Simulation summary

r²SCAN predicts that Mg2CoRhAs2 (Ibam) has a largest spin moment within a sphere of 1.31 μB. r²SCAN predicts that MoMn8Ru3 (P3m1) has a largest spin moment within a sphere of 2.88 μB. r2SCAN+U predicts that MnOF (C2/m) has a largest spin moment within a sphere of 3.35 μB. r²SCAN predicts that TiV6Fe2 (C2/m) has a largest spin moment within a sphere of 1.38 μB. r²SCAN predicts that Ba3FeN3 (P63/m) has a largest spin moment within a sphere of 1.56 μB.